Simulation summary

HSE06 gives CuCo₃La₂Ge₄ [No. 115] a calculated energy gap of 0.00 eV.

HSE06 predicts that Rb2LiNpCl6 [Fm-3m] has a calculated energy gap of 3.71 eV.

r2SCAN gives Zr₃BP [No. 63] a calculated energy gap of 0.00 eV.

HSE06 gives SnMgTeO₆ [No. 163] a calculated energy gap of 4.11 eV.

r2SCAN+U predicts that RuTiScO₆ [No. 31] has a calculated energy gap of 0.09 eV.

HSE06 predicts that cubic BiKO₃ [No. 201] has a calculated energy gap of 2.08 eV. In experiments on BiKO3 (phase not stated), the band gap is 2.04 eV.

r2SCAN gives Ti₂PtBa₄O₁₀ [No. 64] a calculated energy gap of 2.43 eV.

HSE06 predicts that TaCoTe₅ [No. 63] has a calculated energy gap of 0.00 eV.